DFT results

Formula & Space group & Method & Result \\
\hline
VCuAl$_{2}$ & P4/mmm & r²SCAN & relative change in magnetic moment per unit volumetric strain, (dM/M)/(dV/V) 3.06; B 125 GPa \\
CsNaZrSe$_{3}$ & Cmcm & r2SCAN+rVV10 & hole eff. mass (c direction) 0.53 m_0; m$_{h}$* along b 1.2 m_0; m*$_{h}$,a 12 m_0 \\